Calculations on Ba₂TeCl₂ (I4/mmm) with r²SCAN+rVV10 yield a net magnetic moment μ of 0.0 Bohr magnetons per atom.